r2SCAN meta-GGA predicts that ScZr₉In₂ (space group P4/mmm, no. 123) has an energy above hull of 37 meV/atom, a cohesive energy of 5.18 eV/atom, a states at Fermi level of 1.04 per eV per atom, an unenhanced Sommerfeld coefficient of 29.5 mJ/(mol K²) and a density of 6.67 g/cm³. r2SCAN meta-GGA gives Ir₂InB₂ (space group I4/mmm, no. 139) an energy above hull of 13 meV/atom, a cohesive energy of 6.04 eV/atom, a states at Fermi level of 0.34 per eV per atom, an unenhanced Sommerfeld coefficient of 4.05 mJ/(mol K²), a density of 13.71 g/cm³ and a formation energy with spin-orbit coupling of -0.223 eV/atom. GGA-PBEsol predicts that LaYO3 (space group R-3) has a lowest optical phonon at the zone centre (negative if imaginary) of 123.8 cm⁻¹, a mean linear thermal expansion coefficient at 300 K of 6.472 10⁻⁶/K, a mean Grüneisen parameter at 300 K of 1.018, a heat capacity at constant pressure at 300 K of 106.30 J/(mol K) and an entropy at 298.15 K of 119.20 J/(mol K). In the lab, LaYO3 (Pnma) shows a linear thermal expansion coefficient of 11.1 10⁻⁶/K (doped with 10 mol% Sr, dry air, dilatometry). PBEsol+DMFT gives TiWMn4 (space group F-43m) an electronic heat capacity coefficient γ of 32.928 mJ/(mol K²).